Simulation summary

Calculations on o-phosphorus pentoxide [Fdd2] with PBE yield a unit-cell volume (Z = 8) of 768.9 Å³.
With MACE-MPA-0 (machine-learned potential), we obtain for PbMoF6 [I4/m] (remark: doubtful) a conventional cell volume (16 atoms) of 367.5 Å³.